{"compound": "RbK2Br3", "space_group": "Immm", "method": "r2SCAN+rVV10", "mh* (∥ a) [m_e]": 3.1, "mh* along c [m_e]": 3.1, "hole effective mass along the b axis [m_e]": 3.1}
{"compound": "AuMgNaTe2", "space_group": "P2/c", "method": "r2SCAN+rVV10", "hole effective mass mh* at 5° from the (001) normal [m_e]": 0.39, "hole effective mass along the b axis [m_e]": 0.55, "hole effective mass mh* at 5° from [100] [m_e]": 1.7}